- ScTi2In (Cmcm): r2SCAN bandwidth of the spin-wave dispersion 558 meV
- Ni2IrSe4 (Imma): r2SCAN bandwidth of the spin-wave dispersion 353 meV
- Ba2GdO4 (I4/mmm): r2SCAN bandwidth of the spin-wave dispersion 37 meV
- CaLa3Bi2 (P-4m2): r2SCAN bandwidth of the spin-wave dispersion 301 meV, spin-wave velocity along the fastest direction 46 km s⁻¹